ZnRh$_{2}$Sr (R$\bar{3}$m, No. 166) was studied in vdW-DF2 (remark: doubtful: it includes the strain energy of another functional's geometry), where its energy of formation equals -0.44 eV per atom.